Formula, Symmetry, System, Functional, Remark, Result
BaMnFeF7, Cc, -, r2SCAN+U shifted to the HSE06 gap, -, onset of direct absorption at 1 per μm 3.07 eV; calculated onset above band gap 0.00 eV; onset of direct absorption at 10 per μm 3.17 eV; direct absorption at 589 nm 0.00 per μm; efficiency of an ideal solar cell 0.5 μm thick by direct absorption 2.1 %
Sr3Au6Sn5, Pmmn, Sn-119 Mossbauer data, DFT-r2SCAN, -, mean isomer shift against CaSnO3 or SnO2 2.06 mm/s
Y6PtSe5, C2/m, -, DFT-r2SCAN, -, unscreened plasma energy of free electrons 1.52 eV; least unscreened plasma energy over polarisations 1.42 eV; lowest plasmon 15.90 eV; plasmonic quality −ε1/ε2 at 633 nm 0.13; sunlight absorbed by an opaque piece 58 %; daylight through a 10 nm film 57 %
Zr6RhPt, R-3, -, DFT-r2SCAN, -, permittivity at 633 nm (ε1) -6.1; permittivity at 633 nm (ε2) 31
trigonal BaSi2, P-3m1, at 4 GPa, DFT-HSE06, doubtful, density of states within about 0.2 eV of the Fermi level 0.226 states/eV per atom
sodium octafluorotantalate, C2/c, -, DFT-r2SCAN, -, energy above hull 0.0 meV/atom; cohesive energy 4.86 eV/atom; density 4.57 g/cm³; formation energy with spin-orbit coupling -3.341 eV/atom
Ba2La3Te6, C2/m, -, r2SCAN+rVV10, -, "band centre from the Fermi level (filled shells, Te 5s) -11.61 eV; electrons per atom (filled shells, Te 5p) 4.8; band centre from the Fermi level (filled shells, Te 5p) -3.28 eV"
CuMgInTe3, Cm, -, r2SCAN with spin–orbit coupling, "The undoped crystal's own electrons and holes change the coefficient by 10 μV/K or more up to 10¹⁸ per cm³ at 900 K, and the second set's often at heavier doping and lower temperature too. Those values hang on the gap, and on giving electrons and holes the same relaxation time. r2SCAN usually makes a gap too narrow. HSE06 gives these bands a gap of 1.24 eV", "undoped Seebeck coefficient (best conducting, 600 K) -239 μV/K; undoped Seebeck coefficient (best conducting, 900 K) -180 μV/K; undoped Seebeck coefficient (second, 600 K) -450 μV/K; undoped Seebeck coefficient (second, 900 K) -288 μV/K; undoped Seebeck coefficient (third, 600 K) -610 μV/K; undoped Seebeck coefficient (third, 900 K) -410 μV/K"